Within r2SCAN+rVV10, monoclinic TlGeICl2 [Cm, no. 8] is found to have a conventional cell volume of 332.1 Å³ and a number of formula units Z of 2.
BaCo2Sn2 [I4/mmm] was studied in PBEsol, where its conventional cell volume equals 220.0 Å³ and its number of atoms in the cell equals 10.
Within TM, BaMg2LaFe [P4/mmm] is found to have a conventional cell volume of 138.0 Å³ and a number of formula units Z of 1.
Within r2SCAN, trigonal BaTaSbO6 [P312, no. 149] is found to have a conventional cell volume of 142.3 Å³ and a number of atoms in the cell of 9.
Within r2SCAN+rVV10, cubic Ti3Ta3Ru8Sn2 [Pm-3m, no. 221] is found to have a conventional cell volume (Z = 1) of 243.5 Å³.
Within r2SCAN+rVV10, rhombohedral Rb4Np3SbTe8 [R-3m, no. 166] is found to have a conventional cell volume (hexagonal axes, 48 atoms) of 1844 Å³.
CuNiRu2O6 [R3] was studied in r2SCAN+U, where its conventional cell volume (hexagonal axes, Z = 3) equals 305.7 Å³ and its volume per atom equals 10.19 Å³.
Within r2SCAN+U, monoclinic Ca3ZnCoO6 [Cc, no. 9] is found to have a conventional cell volume of 536.4 Å³ and a number of atoms in the cell of 44.
orthorhombic TiNbMo4 [Cmmm, no. 65] was studied in PET-OMat-S (machine-learned potential), where its conventional cell volume (Z = 2) equals 194.3 Å³.
Within r2SCAN, tetragonal Hf2TaRu [P4/mmm, no. 123] is found to have a conventional cell volume (4 atoms) of 73.61 Å³.
tetragonal CsRbNbCl4Br2 [I-4m2, no. 119] was studied in SevenNet-l3i5 (machine-learned potential), where its conventional cell volume equals 612.5 Å³ and its number of formula units Z equals 2.
Within MACE-MPA-0 (machine-learned potential), hexagonal SrRh2 [P6_3/mmc, no. 194] is found to have a conventional cell volume of 234.6 Å³ and a number of formula units Z of 4.
rhombohedral BaMg2(PO4)2 [R-3, no. 148] was studied in r2SCAN, where its conventional cell volume (hexagonal axes) equals 471.1 Å³, its number of atoms in the cell equals 39 and its volume per atom equals 12.08 Å³.
Within r2SCAN, tetragonal CoPdSn4 [P4/mmm, no. 123] is found to have a conventional cell volume (6 atoms) of 125.6 Å³.
Within PET-MAD-S 1.6 (machine-learned potential), monoclinic Mg4AgAu5InHg [P2/m, no. 10] is found to have a conventional cell volume (12 atoms) of 220.5 Å³.
Within r2SCAN+rVV10, TlCeAuSe3 [Cmcm] is found to have a conventional cell volume of 637.0 Å³, a number of atoms in the cell of 24 and a volume per atom of 26.54 Å³.
MoSi2-type OsAl2 was studied in PET-MAD (a learned potential that was trained on r2SCAN), at its own relaxed structure and not DFT's, where its conventional cell volume equals 83.34 Å³ and its number of atoms in the cell equals 6.
orthorhombic Al4ZrTiO10 [Amm2, no. 38] was studied in SevenNet-0 (machine-learned potential), where its conventional cell volume equals 352.2 Å³ and its number of formula units Z equals 2.
Within r2SCAN+rVV10, CeY2S5 [Cmcm] is found to have a conventional cell volume of 915.2 Å³, a number of atoms in the cell of 32 and a volume per atom of 28.60 Å³.
Within vdW-DF-cx, cubic PtInSi [F-43m, no. 216] is found to have a conventional cell volume of 232.8 Å³ and a number of atoms in the cell of 12.
TlCrF5 [Pmn21] was studied in PBE+U, where its conventional cell volume (28 atoms) equals 460.0 Å³.
hexagonal Pd2Pt2GeSi [P-6m2, no. 187] was studied in PBEsol, where its conventional cell volume equals 86.56 Å³, its number of formula units Z equals 1 and its volume per atom equals 14.43 Å³.
Within r2SCAN, trigonal CaBeAlPN4 [P3_1, no. 144] is found to have a conventional cell volume of 242.2 Å³, a number of atoms in the cell of 24 and a volume per atom of 10.09 Å³.
tetragonal CaPtNiSi2 [I-4m2, no. 119] was studied in HSE06, where its conventional cell volume (10 atoms) equals 162.2 Å³.
trigonal Cd4HgZnTe6 [P3m1, no. 156] was studied in PET-OMat-S (machine-learned potential), where its conventional cell volume equals 423.8 Å³ and its number of atoms in the cell equals 12.
Within r2SCAN+rVV10, Co2Te2BrCl [Pmm2] is found to have a conventional cell volume of 133.6 Å³ and a number of formula units Z of 1.
tetragonal InBi (indium bismuthide) [P4/nmm, no. 129] was studied in r2SCAN+D4 (remark: doubtful: it relaxed to a cell whose proportions differ from the given one's by over 8%), where its conventional cell volume equals 123.5 Å³, its number of atoms in the cell equals 4 and its volume per atom equals 30.87 Å³.
Within r2SCAN+rVV10, monoclinic Sr3B2Se6 [C2/c, no. 15] is found to have a conventional cell volume of 1147 Å³ and a number of formula units Z of 4.
W3C2 [P63/mcm] was studied in r2SCAN, where its conventional cell volume equals 233.4 Å³, its number of formula units Z equals 4 and its volume per atom equals 11.67 Å³.
orthorhombic Li2BaO2 [Pnma, no. 62] was studied in r2SCAN, where its conventional cell volume equals 250.4 Å³ and its number of formula units Z equals 4.
orthorhombic SrCuMg2F8 [Cmmm, no. 65] was studied in MACE-MPA-0 (machine-learned potential), where its conventional cell volume (24 atoms) equals 330.0 Å³.
La2TlCoO6 [P21/c] was studied in PBE+U, where its conventional cell volume (20 atoms) equals 280.2 Å³.